We ran HSE06 on BaPdSiGe2 (space group I4mm) (remark: without LO-TO splitting) and found that its top optical phonon is 276 cm-1.
We ran MACE-MPA-0+D3(BJ) (machine-learned potential) on K2Na2TiTe4 (space group C222) (remark: without LO-TO splitting) and found that its top optical phonon is 293 cm-1.
When C2H8B2F6LiNO (space group Cmcm) is calculated with r²SCAN+rVV10 (remark: without LO-TO splitting), the top optical phonon is 3712 cm-1.
We ran r2SCAN on ordered In0.25Ga0.75P0.25Sb0.75 (space group P3m1) (-2% [1-100] uniaxial strain) (remark: without LO-TO splitting) and found that its top optical phonon is 320 cm-1.
When Zr2AuAs4 (space group P-4m2) (using the Zr2CuAs4 cell parameters) is calculated with PET-OMat-S (machine-learned potential) (remark: without LO-TO splitting), the top optical phonon is 235 cm-1.
We ran r2SCAN on Sc2NiAl (space group P4/mmm) (remark: without LO-TO splitting) and found that its top optical phonon is 287 cm-1.
When Rh2GaGe (space group Fm-3m) (using the Co2GaGe cell parameters) is calculated with PBEsol (remark: without LO-TO splitting), the top optical phonon is 265 cm-1.
When WSi2C3 (space group Imm2) (+1.5% uniaxial strain along [001]) is calculated with PET-OMat-S (machine-learned potential) (remark: without LO-TO splitting), the top optical phonon is 734 cm-1.
When HfPd2In (space group P4/mmm) is calculated with HSE06 (remark: without LO-TO splitting), the top optical phonon is 163 cm-1.
We ran r2SCAN on CdGaPS (space group R3m) (remark: without LO-TO splitting) and found that its top optical phonon is 342 cm-1.
We ran HSE06 on LiTaSe3 (space group R3c) (remark: without LO-TO splitting) and found that its top optical phonon is 305 cm-1.
When Co2FeGa (space group P4/mmm) is calculated with PET-OMat-S (machine-learned potential) (remark: without LO-TO splitting), the top optical phonon is 280 cm-1.